First-principles data

Calculations on Cs3SbS4·H2O in #14 with r2SCAN+rVV10 yield an elastic constant C46 of -1.5 GPa.